DFT results

## ZrTiGe2 in Pmma
PBEsol results
unit cell volume (8 atoms): 137.0 Å³
volume per atom: 17.12 Å³